First-principles data

When MnPO4 (space group P21/c) is calculated with r²SCAN+U+rVV10, the conventional cell volume (Z = 4) is 265.7 Å³.
When cubic O7Ti2V2 (space group Fd-3m) is calculated with DFT-r2SCAN, the conventional cell volume is 894.2 Å³, the number of atoms in the cell is 88 and the volume per atom is 10.16 Å³.